Computed values

## Sc₃GaO in C2/m
r2SCAN results
conventional cell volume: 359.0 Å³
number of formula units Z: 4
volume per atom: 17.95 Å³

## BaIrAl₂ in R3m
r2SCAN results
conventional cell volume (hexagonal axes): 300.2 Å³
number of atoms in the cell: 12

## NiSnSe4 in C2/m
r²SCAN+rVV10 results
conventional cell volume: 264.1 Å³
number of formula units Z: 2

## Be₂HgSSe₂ in Cmc2₁
MACE-MPA-0 (machine-learned potential) results
conventional cell volume: 477.8 Å³
number of atoms in the cell: 24

## Mn₂CrWO₆ in P1
r²SCAN+U results
conventional cell volume: 108.7 Å³
number of atoms in the cell: 10

## Ti₄V₄Mn₄FeCo₃ in I4mm
PBEsol results
conventional cell volume (32 atoms): 383.3 Å³

## InAlP₂ in P3m1
LDA results
conventional cell volume: 88.87 Å³
number of formula units Z: 1

## KH3F4 in R-3c
r2SCAN results
conventional cell volume (hexagonal axes, 48 atoms): 551.0 Å³

## SrPtGaSn₂ in Fmm2
PET-OMat-S (machine-learned potential) results
conventional cell volume (20 atoms): 497.8 Å³

## In2Al2N3P in Cm
r2SCAN results
conventional cell volume (Z = 2): 241.6 Å³

## Tl₂SnS₃ in C2/m
vdW-DF2 results
conventional cell volume: 752.6 Å³
number of atoms in the cell: 24
volume per atom: 31.36 Å³

## La₃SbO₃ in C2/m
HSE06 results
conventional cell volume: 617.7 Å³
number of formula units Z: 4
volume per atom: 22.06 Å³

## MgCo₂O₃ in P3m1
rigid-ion Morse (force field) results
conventional cell volume: 144.1 Å³
number of atoms in the cell: 12

## Mg₄ZrAg₅ in P4/mmm
PET-OMat-S (machine-learned potential) results
conventional cell volume (Z = 1): 188.9 Å³

## LaYO₄ in Cm
r²SCAN+D3(BJ) results
conventional cell volume: 168.2 Å³
number of atoms in the cell: 12
volume per atom: 14.02 Å³

## Sr₃Y₂Pt₄ in C2/m
PET-OMAD-S (machine-learned potential) results
conventional cell volume (18 atoms): 475.3 Å³